formula	symmetry	case	method	remark	result
CaTe2O5	P21/c	(100) surface	band alignment (HSE06, as a correction to r²SCAN)	-	conduction-band discontinuity ΔE_C relative to cubic SiC at the HSE06 level 1.46 eV; HSE06 VBO for holes coming from cubic SiC 1.03 eV; HSE06 limiting barrier height for carriers from cubic SiC at the most stable facet 1.03 eV
Hf3TcRu2	P4/mmm	-	r2SCAN	-	formation energy -0.8 eV/atom
Sr2Cu3O5	Cmmm	-	harmonic phonons (r²SCAN, with PBEsol+U's Born charges)	-	zero-point energy (r2SCAN) 52.0 meV per atom; max. phonon freq. (r2SCAN) 633 1/cm; lowest r2SCAN vibrational frequency among modes that double the unit cell (negative for an imaginary mode) 27 1/cm; r2SCAN first phonon gap ω_top/ω_bottom (no gap = 1) 1; r2SCAN harmonic volumetric specific heat at 298 K 2.647 MJ/(m³·K)
YAgAu	Cmcm	-	r2SCAN	metallic, and in good metals electrons carry most of the heat	electron thermal conductivity k_e at room temperature (WF law) 34 W/m-K; Pugh's ratio B/G 2.77; longitudinal wave speed c_L 3.65 km s⁻¹; transverse wave speed c_T 1.80 km s⁻¹; Debye sound velocity v_D 2.02 km s⁻¹; Debye temp. 218 K; minimum lattice thermal conductivity κ_min 0.53 W/m-K
VMnCoRu	F-43m	-	r²SCAN + spin-orbit coupling	-	m_orb(V) for M ∥ a -0.003 Bohr magnetons; m_orb(Mn) for M ∥ a 0.013 Bohr magnetons; m_orb(Co) for M ∥ a 0.044 Bohr magnetons; m_orb(Ru) for M ∥ a -0.007 Bohr magnetons
Mg2ZnO3	Cc	-	r2SCAN	without LO-TO splitting	top zone-centre optical mode 554 1/cm
C15 NbCo2	Fd-3m	(110) surface, ending in half a plane of Co over NbCo	r2SCAN	-	site-projected magnetic moment of the outermost Co atoms 2.02 Bohr magnetons
BaMgO2	Cmcm	-	r2SCAN	-	frequency of the highest polar LO mode 699 1/cm